According to DFT (PBEsol), Co3Fe2Mn in Pmmm (remark: doubtful; another spin order may be lower) has a total spin moment of 4.65 μB/formula unit.
At the DFT (PBE) level, CsAlF4 (caesium tetrafluoroaluminate) in P4/nbm shows a total spin moment of 0.00 μB/formula unit.
According to r²SCAN+rVV10, AcAg2KTe4 in I4mm has a total spin moment of 0.00 μB/formula unit.
At the DFT (PBE) level, Ir3MnC in R3m shows a total spin moment of 0.00 μB/formula unit.
At the DFT (PBE) level, Ti2Re in P-3m1 shows a total spin moment of 0.00 μB/formula unit.
At the r2SCAN meta-GGA level, GaTlCa in P-6m2 shows a total spin moment of 0.00 μB/formula unit.
At the r2SCAN meta-GGA level, RhTi2 in Cmcm shows a total spin moment of 0.28 μB/formula unit.
According to r²SCAN+U, CrAsO3 (chromic arsenite) in Pnma (remark: the magnetic order is undecided) has a total spin moment of 3.0 μB/formula unit.